Computed values

stillwellite-type PrGeBO5 (P31) / r²SCAN / heat capacity Cv at 50 K 20.8 J/(mol K) / heat capacity Cv at 100 K 54.4 J/(mol K) / heat capacity Cv at 200 K 100.8 J/(mol K) / heat capacity Cv at 298 K 132.0 J/(mol K) / heat capacity Cv at 600 K 174.4 J/(mol K) / heat capacity Cv at 1000 K 189.6 J/(mol K)
rhombohedral Cs2Zr(IO3)6 (R-3) / r²SCAN / heat capacity Cv at 50 K 167 J/(mol K) / heat capacity Cv at 100 K 305 J/(mol K) / heat capacity Cv at 200 K 451 J/(mol K) / heat capacity Cv at 298 K 532 J/(mol K) / heat capacity Cv at 600 K 624 J/(mol K) / heat capacity Cv at 1000 K 653 J/(mol K)
monoclinic Mg2MnNb2O8 (C2/c) / r²SCAN+U / heat capacity Cv at 50 K 26 J/(mol K) / heat capacity Cv at 100 K 88 J/(mol K) / heat capacity Cv at 200 K 188 J/(mol K) / heat capacity Cv at 298 K 243 J/(mol K) / heat capacity Cv at 600 K 299 J/(mol K) / heat capacity Cv at 1000 K 315 J/(mol K)
tetragonal Ba2ZnGe2OS6 (P-421m) / r²SCAN / heat capacity Cv at 50 K 82 J/(mol K) / heat capacity Cv at 100 K 162 J/(mol K) / heat capacity Cv at 200 K 239 J/(mol K) / heat capacity Cv at 298 K 266 J/(mol K) / heat capacity Cv at 600 K 290 J/(mol K) / heat capacity Cv at 1000 K 296 J/(mol K)
monoclinic C4H11GaN2S2 (P21/c) / r²SCAN+rVV10 / heat capacity Cv at 50 K 46 J/(mol K) / heat capacity Cv at 100 K 86 J/(mol K) / heat capacity Cv at 200 K 136 J/(mol K) / heat capacity Cv at 298 K 178 J/(mol K) / heat capacity Cv at 600 K 290 J/(mol K) / heat capacity Cv at 1000 K 374 J/(mol K)
tetragonal TaRu3 (I4/mmm) / r²SCAN / heat capacity Cv at 50 K 28.8 J/(mol K) / heat capacity Cv at 100 K 67.6 J/(mol K) / heat capacity Cv at 200 K 90.0 J/(mol K) / heat capacity Cv at 298 K 95.2 J/(mol K) / heat capacity Cv at 600 K 98.4 J/(mol K) / heat capacity Cv at 1000 K 99.2 J/(mol K)
SrRh2B2 (Fddd) / r²SCAN / heat capacity Cv at 50 K 21.0 J/(mol K) / heat capacity Cv at 100 K 52.5 J/(mol K) / heat capacity Cv at 200 K 86.0 J/(mol K) / heat capacity Cv at 298 K 102.5 J/(mol K) / heat capacity Cv at 600 K 118.0 J/(mol K) / heat capacity Cv at 1000 K 122.0 J/(mol K)
ZnSeO3 (Pnma) / r²SCAN / heat capacity Cv at 50 K 17.5 J/(mol K) / heat capacity Cv at 100 K 45.5 J/(mol K) / heat capacity Cv at 200 K 79.5 J/(mol K) / heat capacity Cv at 298 K 97.5 J/(mol K) / heat capacity Cv at 600 K 116.0 J/(mol K) / heat capacity Cv at 1000 K 121.5 J/(mol K)
Ag3AuO2 (R-3m) / r²SCAN / heat capacity Cv at 50 K 70.8 J/(mol K) / heat capacity Cv at 100 K 91.2 J/(mol K) / heat capacity Cv at 200 K 115.2 J/(mol K) / heat capacity Cv at 298 K 129.0 J/(mol K) / heat capacity Cv at 600 K 143.4 J/(mol K) / heat capacity Cv at 1000 K 147.6 J/(mol K)
hexagonal Rb2ThSi3O9 (P63/m) / r²SCAN / heat capacity Cv at 50 K 80 J/(mol K) / heat capacity Cv at 100 K 140 J/(mol K) / heat capacity Cv at 200 K 216 J/(mol K) / heat capacity Cv at 298 K 264 J/(mol K) / heat capacity Cv at 600 K 332 J/(mol K) / heat capacity Cv at 1000 K 357 J/(mol K)
YRu2P2 (I4/mmm) / r²SCAN / heat capacity Cv at 50 K 21.0 J/(mol K) / heat capacity Cv at 100 K 58.5 J/(mol K) / heat capacity Cv at 200 K 97.5 J/(mol K) / heat capacity Cv at 298 K 111.0 J/(mol K) / heat capacity Cv at 600 K 121.0 J/(mol K) / heat capacity Cv at 1000 K 123.5 J/(mol K)
PbTeO3 (P41) / r²SCAN / heat capacity Cv at 50 K 36.5 J/(mol K) / heat capacity Cv at 100 K 63.0 J/(mol K) / heat capacity Cv at 200 K 90.0 J/(mol K) / heat capacity Cv at 298 K 103.5 J/(mol K) / heat capacity Cv at 600 K 118.0 J/(mol K) / heat capacity Cv at 1000 K 122.0 J/(mol K)